* Sr2NiSn3 in Fmmm: r2SCAN permittivity at 633 nm (ε1) 3.0, permittivity at 633 nm (ε2) 13
* Ba3IrO6 in C2/m: r2SCAN distance to the next valence band of its spin 0.00 eV
* HgUBr6 in P-1: r2SCAN+U distance to the next valence band of its spin 0.00 eV
* Rh3Cu in P4/mmm: rev-vdW-DF2 formation energy 0.04 eV/atom